Computed values

Formula & Space group & Method & Unit-cell volume (24 atoms) [Å³] \\
\hline
Ge2PbPt3 & Cmcm, #63 & r²SCAN & 452.6 \\